Calculations on Au₂C₃S₃ (P1̄) with r2SCAN meta-GGA yield a unit-cell volume (16 atoms) of 284.4 Å³.

Calculations on Sm₂Au₉Al₃ (C2/c) with r2SCAN meta-GGA yield a cell volume V of 1058 Å³ and a number of atoms in the cell of 56.

Calculations on LiHf₄As₃ (P3̄1m) with r2SCAN meta-GGA yield a conventional cell volume (Z = 2) of 285.6 Å³.

Calculations on full-Heusler Fe2TaAl (Fm-3m) with r2SCAN meta-GGA yield a volume of the conventional unit cell of 201.8 Å³, a number of formula units Z of 4 and a volume per atom of 12.61 Å³.

Calculations on Ti₂Pt₂CoCu₃ (Pm) with EAM (force field) yield a unit cell volume (Z = 1) of 108.1 Å³ and a volume per atom of 13.52 Å³.

With DFT (PBEsol), we obtain for Ta₄C₅ (I4/m) a unit cell volume (Z = 2) of 213.0 Å³.

With DFT (PBEsol), we obtain for CsZnInCl₆ (P312) a conventional cell volume of 279.8 Å³, a number of formula units Z of 1 and a volume per atom of 31.09 Å³.

With r2SCAN meta-GGA, we obtain for Cu₂Sn (P4/nmm) a cell volume V of 94.14 Å³ and a number of formula units Z of 2.

Calculations on LiZn₂AlTe₄ (I4̄2m) with r2SCAN meta-GGA yield a volume of the conventional unit cell of 466.7 Å³ and a number of formula units Z of 2.

With vdW-DF3-opt2, we obtain for chalcopyrite CdSiAs₂ a cell volume V of 386.1 Å³, a number of formula units Z of 4 and a volume per atom of 24.13 Å³.

With DFT (PBEsol), we obtain for TiMoN (P3m1) a unit cell volume of 35.89 Å³ and a number of formula units Z of 1.

Calculations on BaPbP (P6̄m2) with AM05 yield a cell volume V (Z = 1) of 94.32 Å³.

Calculations on rock-salt CaO (Fm-3m) with DFT-LDA yield a cell volume V (Z = 4) of 106.0 Å³.

With PET-OMat-S (machine-learned potential), we obtain for ScGe₃ (P6₃/mmc) a unit cell volume of 150.4 Å³, a number of atoms in the cell of 8 and a volume per atom of 18.80 Å³.

Calculations on BeSiAs₂ (P4̄m2) with r2SCAN meta-GGA yield a volume of the unit cell of 75.56 Å³ and a number of atoms in the cell of 4.

Calculations on ZrMoSi6 (P4/mmm) with HSE06 hybrid DFT yield a unit cell volume (8 atoms) of 117.1 Å³.

With DFT (PBEsol), we obtain for Ag₂HgSI₂ (Cmc2₁) a cell volume of 723.6 Å³ and a number of formula units Z of 4.

Calculations on Pb₃TaSn₂O₉ (P3̄m1) with MACE-MPA-0 (machine-learned potential) yield a cell volume (Z = 1) of 212.8 Å³.

Calculations on zircon ScVO₄ with r2SCAN+U yield a volume of the unit cell (Z = 4) of 281.5 Å³.

With PET-OMat-S (machine-learned potential), we obtain for MgAg₅P (P4/mmm) a cell volume of 129.4 Å³, a number of formula units Z of 1 and a volume per atom of 18.48 Å³.

Calculations on U₂N₂Te (I4/mmm) with DFT (PBEsol) yield a unit-cell volume of 181.3 Å³ and a number of formula units Z of 2.

With r2SCAN meta-GGA, we obtain for Al₅PAs₄ (I4̄) a unit cell volume of 447.8 Å³ and a number of formula units Z of 2.

With r2SCAN meta-GGA, we obtain for Cs₃MgF₅ (I4/mcm) a unit cell volume of 801.4 Å³ and a number of atoms in the cell of 36.

With r2SCAN meta-GGA, we obtain for Pb₂Bi (I4/mmm) a unit cell volume of 188.3 Å³ and a number of formula units Z of 2.